First-principles data

r²SCAN+rVV10 gives tetragonal lanthanum scandium antimonide (La2ScSb2) (P4/mbm) a conventional cell volume of 300.3 Å³, a number of atoms in the cell of 10 and a volume per atom of 30.03 Å³.